Computed values

When AlAsGa3Sb3 (space group Pm) is calculated with LAK (remark: doubtful: it includes the strain energy of another functional's geometry), the ΔH_mix relative to Ga3AlAs4 (Pm) and Ga3AlSb4 (Pm) is 35.72 meV/atom.